{"formula": "CoNbO4", "sg": "#12", "case": "at a temperature of 600 K", "xc": "r2SCAN+U", "lattice thermal conductivity within one 100 nm grain (a) [W/(m K)]": 6.7, "lattice thermal conductivity within one 100 nm grain (b) [W/(m K)]": 10, "lattice thermal conductivity within one 100 nm grain (c) [W/(m K)]": 7.2}
{"formula": "NbOF3", "sg": "#63", "case": "at a temperature of 300 K", "xc": "r2SCAN+rVV10", "lattice thermal conductivity within one 100 nm grain (a) [W/(m K)]": 1.1, "lattice thermal conductivity within one 100 nm grain (b) [W/(m K)]": 4.9, "lattice thermal conductivity within one 100 nm grain (c) [W/(m K)]": 6.4}
{"formula": "ordered Mg0.5Hg0.5O", "sg": "#166", "case": "at a temperature of 600 K", "xc": "r²SCAN", "lattice thermal conductivity within one 100 nm grain (a) [W/(m K)]": 6.9, "lattice thermal conductivity within one 100 nm grain (b) [W/(m K)]": 6.9, "lattice thermal conductivity within one 100 nm grain (c) [W/(m K)]": 8.9}
{"formula": "BiFePtO6", "sg": "#163", "case": "at a temperature of 600 K", "xc": "r2SCAN+U", "lattice thermal conductivity within one 100 nm grain (a) [W/(m K)]": 4.1, "lattice thermal conductivity within one 100 nm grain (b) [W/(m K)]": 4.1, "lattice thermal conductivity within one 100 nm grain (c) [W/(m K)]": 4.3}